Within DFT (PBEsol), WMoN2 (#156) is found to have a conventional cell volume (4 atoms) of 46.10 Å³.